Crystal & Symmetry & System & Theory & Sommerfeld parameter γ [mJ/(mol K²)] & lab value \\
\hline
Cu-Ta-W compound CuTa₄W₅ & P4/mmm, tetragonal & - & PBEsol+DMFT & 13.03 & - \\
TaWMo2N4 & P-3m1 & at 12 GPa & PBEsol+DMFT & 6.736 & - \\
ordered MoS₀.₅Te₁.₅ & P3m1, trigonal & +2% isotropic strain within the (0001) plane & PBEsol+DMFT & 0.678 & - \\
Ru-Ni-Pt compound RuNiPt₄ & Amm2, orthorhombic & - & PBEsol+DMFT & 32.850 & - \\
V4N & Pm-3m & - & PBEsol+DMFT & 20.395 & - \\
Ti-Ga compound TiGa₂ & - & thin film exposing the (001) face, thickness of about 12 Å, with substitution of the outermost Ga by Al & PBEsol+DMFT & 3.219 & - \\
Mo-Pd compound MoPd₂ & Cmcm, orthorhombic & - & PBEsol+DMFT & 4.572 & - \\
Hf-Ta-Mn compound HfTaMn₂ & P4/mmm, tetragonal & (110) face, t_film = 8.7 Å & PBEsol+DMFT & 23.432 & - \\
LaRh2NiB & P4/mmm & - & PBEsol+DMFT & 1.420 & - \\
Co-Pt compound CoPt₃ & I4/mmm, tetragonal & - & PBEsol+DMFT & 55.44 & - \\
Co-Pt compound CoPt₂ & Cmcm, orthorhombic & (001) face, t_film = 3.8 Å & PBEsol+DMFT & 78.21 & - \\
Co-Cu-Al compound CoCuAl₂ & Fm3̄m, cubic & (110) face, t_film = 10.2 Å & PBEsol+DMFT & 9.400 & - \\
titanium cobalt germanide TiCo₄Ge₃ & I4/mmm, tetragonal & at 9 GPa & PBEsol+DMFT & 42.128 & - \\
Y-Ni-Ga compound Y₂NiGa & P4/mmm, tetragonal & - & PBEsol+DMFT & 6.528 & - \\
Y-Co-Ni compound Y₂CoNi & P4/mmm, tetragonal & - & PBEsol+DMFT & 18.736 & - \\
ordered Sr₁.₅Ca₁.₅V₂O₇ & Cmmm, orthorhombic & - & PBEsol+DMFT & 15.61 & - \\
Ti-In compound Ti₃In₂ & R3̄m, rhombohedral & - & PBEsol+DMFT & 24.965 & - \\
MnB & Cmcm & +0.8% biaxial strain in the (010) plane & PBEsol+DMFT & 20.38 & unstrained MnB (Pnma): Sommerfeld coefficient = 5.48 mJ/(mol K²) \\
Ti-Nb-Zn compound Ti₅NbZn₆ & Immm, orthorhombic & - & PBEsol+DMFT & 40.21 & - \\
Ti-Cu-Al compound TiCu₂Al & Fm3̄m, cubic & - & PBEsol+DMFT & 4.440 & - \\
Sc-Pd-Au compound Sc₂PdAu & Fm3̄m, cubic & - & PBEsol+DMFT & 7.220 & - \\
Rh2In2Sn & P-3m1 & - & PBEsol+DMFT & 5.245 & - \\
vanadium nickel phosphide V₆NiP & P3, trigonal & - & PBEsol+DMFT & 33.624 & - \\
Hf₂Ir₂Co₂InSn & P4̄m2, tetragonal & same cell size and shape as Hf₂Ir₂Co₂ZnIn & PBEsol+DMFT & 49.336 & - \\
RuPt & P4/nmm & - & PBEsol+DMFT & 4.492 & - \\
RuNi3Pt2 & P3m1 & - & PBEsol+DMFT & 42.918 & - \\
tantalum molybdenum vanadium carbide Ta₂MoVC₄ & Pmm2, orthorhombic & - & PBEsol+DMFT & 15.704 & - \\
L21 TiCo₂Al & - & (110) face, t_film = 6.1 Å & PBEsol+DMFT & 10.712 & - \\
La₂PdPtGe₂N₂ & P4̄m2, tetragonal & +0.8% [110] uniaxial strain & PBEsol+DMFT & 6.888 & - \\
Hf-Co-Zn compound Hf₅Co₄Zn & P4/mmm, tetragonal & (110) face, t_film = 4.4 Å & PBEsol+DMFT & 16.55 & - \\
Mo-Pt compound MoPt₃ & P6₃/mmc, hexagonal & - & PBEsol+DMFT & 8.160 & - \\
Ru-Co-Ga compound RuCo₄Ga₃ & P4/mmm, tetragonal & - & PBEsol+DMFT & 28.248 & - \\